First-principles data

| Crystal | Symmetry | System | Method | Remark | Result |
|---|---|---|---|---|---|
| SrIr2Si2 | - | (100) film, about 8 Å thick (on the ordered crystal's own axes) | HISS | - | calculated bandgap 0.00 eV |
| fluorite-type Sn₂Pt | - | Au atom occupying a Sn lattice site (Au_Sn), 1 in 16 | PBEsol | doubtful | substitution energy E_sub 0.47 eV |
| zinc nickel oxide (Zn₂NiO₄) | P4₁22, #91 | - | r2SCAN+U | - | total magnetic moment per atom 0.00 μB per atom |
| NbTi₃Zr₂CsO₁₃ | P-1, #2 | - | r2SCANh | - | heat of formation -3.27 eV atom⁻¹ |
| yttrium chromium carbide (Y₂Cr₂C₃) | C2/m, #12 | (001) facet, Y-terminated, with C beneath | r2SCAN | - | scalar surface stress ½ Tr f (positive if tensile) 1.1 N/m |
| intermetallic VMnFeSn | F-43m, #216 | - | r2SCAN | doubtful: a missing or small moment may come from starting with too little spin, or none | heat of formation 0.15 eV atom⁻¹ |
| Y2IrPd3In2 | P3m1 | - | r2SCAN | - | reflectivity at 450 nm 50 %; reflectivity at 550 nm 50 %; reflectivity at 633 nm 56 %; reflectivity at 650 nm 57 % |
| niobium rhenium silicide (NbReSi) | P-62m, #189 | - | r2SCAN | - | magnitude of the Re quadrupole coupling constant 793 MHz; highest pure quadrupole resonance frequency of rhenium 238 MHz |
| CsB₃H₈ | Cmcm, #63 | - | HSE06 | - | calculated smallest valence-to-conduction band separation at the same k-point 7.25 eV; calculated band gap including spin-orbit coupling 7.14 eV |
| cobalt manganese oxide (Co₃MnO₈) | R-3m, #166 | - | r2SCAN+U+rVV10 | - | average vibrational frequency of the cobalt atoms 347 cm^-1; average vibrational frequency of the manganese atoms 330 cm^-1; average vibrational frequency of the oxygen atoms 504 cm^-1 |
| cesium mercury selenide (Cs₂Hg₃Se₄) | Ibam, #72 | face: (1 0 1) | a learned potential, on slabs that it relaxed and DFT didn't | - | average surface energy of the equilibrium crystal shape from slabs relaxed with a machine-learned potential rather than DFT 0.30 J/m2; fractional contribution of the dominant facet family to the Wulff surface area, using MLFF-relaxed rather than DFT-relaxed slabs 39 %; equilibrium morphology flatness from MLFF-optimised slabs without DFT re-optimisation 1.19; Wulff shape elongation (MLIP-relaxed slabs, no DFT relaxation) 1.236; equilibrium morphology sphericity (slabs optimised by ML potential, not by DFT) 0.94; relative area of the {101} form in the equilibrium morphology (slabs optimised with a machine-learning force field, not by DFT) 0.00 % |
| intermetallic Ba₃Ag₃Al₈ | Immm, #71 | - | r2SCAN | - | Fermi-level density of states 0.29 per eV per atom |
| RuOCl2 | Immm | - | r2SCAN+rVV10 | - | vibrational Helmholtz free energy at 50 K 54 meV atom⁻¹; vibrational Helmholtz free energy at 100 K 52 meV atom⁻¹; vibrational Helmholtz free energy at 200 K 40 meV atom⁻¹; vibrational Helmholtz free energy at 298 K 19 meV atom⁻¹; vibrational Helmholtz free energy at 600 K -82 meV atom⁻¹; vibrational Helmholtz free energy at 1000 K -273 meV atom⁻¹ |
| lanthanum zirconium tantalum nitride (LaZrTaN₃) | P2₁/m, #11 | - | r2SCAN | - | ρλ figure of merit along the worst transport axis 37.4 ×10⁻¹⁶ Ω m² |
| tetragonal V₅Si₃(100) | - | - | r2SCAN | - | specific surface energy 2.75 J/m2 |
| RbBrF₆ | R-3m, #166 | - | HSE06 | - | calculated bandgap 5.04 eV |